DFT results

We ran DFT-PBEsol on Dy2SiTe [R3m] (remark: 4f levels left out) and found that its calculated band gap is 0.0 eV.
When TiSiC2 [R3m] (+2% biaxial strain in the (0001) plane) is calculated with PBE0, the calculated band gap is 2.8 eV.